DFT-r2SCAN predicts that monoclinic Pt5La2Ge in Cm has an optical absorption per unit volume of a small spherical particle in water between 400 and 700 nm of 16 μm²/μm³ and an optical absorption per unit volume of a small spherical particle in water between 700 and 1350 nm of 5.8 μm²/μm³.

DFT-r2SCAN gives tetragonal In2ZnIrBa in P4/mmm an optical absorption per unit volume of a small spherical particle in water between 400 and 700 nm of 11 μm²/μm³ and an optical absorption per unit volume of a small spherical particle in water between 700 and 1350 nm of 3.9 μm²/μm³.

DFT-r2SCAN predicts that trigonal AuCu2La3 in P-3m1 has an optical absorption per unit volume of a small spherical particle in water between 400 and 700 nm of 25 μm²/μm³ and an optical absorption per unit volume of a small spherical particle in water between 700 and 1350 nm of 7.7 μm²/μm³.

DFT-r2SCAN predicts that monoclinic Cu2Ni3Ti2 in C2/m has an optical absorption per unit volume of a small spherical particle in water between 400 and 700 nm of 9.5 μm²/μm³ and an optical absorption per unit volume of a small spherical particle in water between 700 and 1350 nm of 3.5 μm²/μm³.

DFT-r2SCAN gives rhombohedral Zn12Ag6Mg in R-3m an optical absorption per unit volume of a small spherical particle in water between 400 and 700 nm of 8.3 μm²/μm³ and an optical absorption per unit volume of a small spherical particle in water between 700 and 1350 nm of 3.5 μm²/μm³.

DFT-r2SCAN gives trigonal IrRh2Y3 in P-3m1 an optical absorption per unit volume of a small spherical particle in water between 400 and 700 nm of 25 μm²/μm³ and an optical absorption per unit volume of a small spherical particle in water between 700 and 1350 nm of 5.2 μm²/μm³.

DFT-r2SCAN predicts that La3YAl8 in P3m1 has an optical absorption per unit volume of a small spherical particle in water between 400 and 700 nm of 12 μm²/μm³ and an optical absorption per unit volume of a small spherical particle in water between 700 and 1350 nm of 4.2 μm²/μm³.

DFT-r2SCAN predicts that tetragonal IrHf4Si in P4/mcc has an optical absorption per unit volume of a small spherical particle in water between 400 and 700 nm of 17 μm²/μm³ and an optical absorption per unit volume of a small spherical particle in water between 700 and 1350 nm of 5.1 μm²/μm³.

r2SCAN+rVV10 predicts that trigonal PdAg2Cs3Cl9 in P-3m1 has an optical absorption per unit volume of a small spherical particle in water between 400 and 700 nm of 27 μm²/μm³ and an optical absorption per unit volume of a small spherical particle in water between 700 and 1350 nm of 21 μm²/μm³.

r2SCAN+U gives rhombohedral NpEuO4 in R-3m an optical absorption per unit volume of a small spherical particle in water between 400 and 700 nm of 5.9 μm²/μm³ and an optical absorption per unit volume of a small spherical particle in water between 700 and 1350 nm of 1.0 μm²/μm³.

DFT-r2SCAN predicts that orthorhombic Mg4Ca3Si4 in Immm has an optical absorption per unit volume of a small spherical particle in water between 400 and 700 nm of 7.0 μm²/μm³ and an optical absorption per unit volume of a small spherical particle in water between 700 and 1350 nm of 0.96 μm²/μm³.

DFT-r2SCAN gives tetragonal Pt12TiSc3 in P4/mmm an optical absorption per unit volume of a small spherical particle in water between 400 and 700 nm of 7.3 μm²/μm³ and an optical absorption per unit volume of a small spherical particle in water between 700 and 1350 nm of 3.1 μm²/μm³.

DFT-r2SCAN gives tetragonal AuCuSrP in P4/nmm an optical absorption per unit volume of a small spherical particle in water between 400 and 700 nm of 26 μm²/μm³ and an optical absorption per unit volume of a small spherical particle in water between 700 and 1350 nm of 8.6 μm²/μm³.

r2SCAN+rVV10 gives BaPtCuBi2 in P21/m an optical absorption per unit volume of a small spherical particle in water between 400 and 700 nm of 16 μm²/μm³ and an optical absorption per unit volume of a small spherical particle in water between 700 and 1350 nm of 8.2 μm²/μm³.

DFT-r2SCAN predicts that La2Ni3AgGa4 in P-4m2 has an optical absorption per unit volume of a small spherical particle in water between 400 and 700 nm of 22 μm²/μm³ and an optical absorption per unit volume of a small spherical particle in water between 700 and 1350 nm of 5.8 μm²/μm³.

r2SCAN+rVV10 gives NbPt2Se3 in P21/m an optical absorption per unit volume of a small spherical particle in water between 400 and 700 nm of 11 μm²/μm³ and an optical absorption per unit volume of a small spherical particle in water between 700 and 1350 nm of 5.4 μm²/μm³.

DFT-r2SCAN gives hexagonal InPd2Mg3La3 in P-62m an optical absorption per unit volume of a small spherical particle in water between 400 and 700 nm of 21 μm²/μm³ and an optical absorption per unit volume of a small spherical particle in water between 700 and 1350 nm of 5.0 μm²/μm³.

DFT-r2SCAN gives orthorhombic ZnRu3Ti4 in Pmmm an optical absorption per unit volume of a small spherical particle in water between 400 and 700 nm of 8.0 μm²/μm³ and an optical absorption per unit volume of a small spherical particle in water between 700 and 1350 nm of 2.7 μm²/μm³.

DFT-r2SCAN predicts that C14 Laves phase Re2Sc has an optical absorption per unit volume of a small spherical particle in water between 400 and 700 nm of 12 μm²/μm³ and an optical absorption per unit volume of a small spherical particle in water between 700 and 1350 nm of 3.4 μm²/μm³.

DFT-r2SCAN predicts that orthorhombic Cu4La3 in Cmcm has an optical absorption per unit volume of a small spherical particle in water between 400 and 700 nm of 22 μm²/μm³ and an optical absorption per unit volume of a small spherical particle in water between 700 and 1350 nm of 4.0 μm²/μm³.

DFT-r2SCAN gives Ca3Zn4Sn2 in C2/m an optical absorption per unit volume of a small spherical particle in water between 400 and 700 nm of 21 μm²/μm³ and an optical absorption per unit volume of a small spherical particle in water between 700 and 1350 nm of 3.3 μm²/μm³.

DFT-r2SCAN gives Y5RhAu2 in Pbam an optical absorption per unit volume of a small spherical particle in water between 400 and 700 nm of 23 μm²/μm³ and an optical absorption per unit volume of a small spherical particle in water between 700 and 1350 nm of 6.8 μm²/μm³.

DFT-r2SCAN gives hexagonal SnY4C2S in P-6m2 an optical absorption per unit volume of a small spherical particle in water between 400 and 700 nm of 21 μm²/μm³ and an optical absorption per unit volume of a small spherical particle in water between 700 and 1350 nm of 5.4 μm²/μm³.

DFT-r2SCAN predicts that orthorhombic Zn3Cu8Sr3 in Immm has an optical absorption per unit volume of a small spherical particle in water between 400 and 700 nm of 29 μm²/μm³ and an optical absorption per unit volume of a small spherical particle in water between 700 and 1350 nm of 3.9 μm²/μm³.

DFT-r2SCAN predicts that Ti3Rh2IrGa3 in P-62m has an optical absorption per unit volume of a small spherical particle in water between 400 and 700 nm of 9.8 μm²/μm³ and an optical absorption per unit volume of a small spherical particle in water between 700 and 1350 nm of 3.0 μm²/μm³.

DFT-r2SCAN gives Li2Pt2Zn3Al in P-4m2 an optical absorption per unit volume of a small spherical particle in water between 400 and 700 nm of 37 μm²/μm³ and an optical absorption per unit volume of a small spherical particle in water between 700 and 1350 nm of 1.6 μm²/μm³.

DFT-r2SCAN gives tetragonal Co2ZrMg in P4/mmm an optical absorption per unit volume of a small spherical particle in water between 400 and 700 nm of 13 μm²/μm³ and an optical absorption per unit volume of a small spherical particle in water between 700 and 1350 nm of 3.5 μm²/μm³.

DFT-r2SCAN predicts that TiV2Ir9 in P4/mmm has an optical absorption per unit volume of a small spherical particle in water between 400 and 700 nm of 6.0 μm²/μm³ and an optical absorption per unit volume of a small spherical particle in water between 700 and 1350 nm of 2.4 μm²/μm³.

r2SCAN+rVV10 predicts that orthorhombic La2GeBi in Cmcm has an optical absorption per unit volume of a small spherical particle in water between 400 and 700 nm of 13 μm²/μm³ and an optical absorption per unit volume of a small spherical particle in water between 700 and 1350 nm of 5.5 μm²/μm³.

DFT-r2SCAN gives tetragonal Zn4Cu2Sr in I4/mmm an optical absorption per unit volume of a small spherical particle in water between 400 and 700 nm of 17 μm²/μm³ and an optical absorption per unit volume of a small spherical particle in water between 700 and 1350 nm of 4.9 μm²/μm³.

DFT-r2SCAN gives BaAgAl2 in Cmcm an optical absorption per unit volume of a small spherical particle in water between 400 and 700 nm of 17 μm²/μm³ and an optical absorption per unit volume of a small spherical particle in water between 700 and 1350 nm of 8.0 μm²/μm³.

DFT-r2SCAN gives tetragonal CuNi6Ti in P4/mmm an optical absorption per unit volume of a small spherical particle in water between 400 and 700 nm of 10 μm²/μm³ and an optical absorption per unit volume of a small spherical particle in water between 700 and 1350 nm of 3.2 μm²/μm³.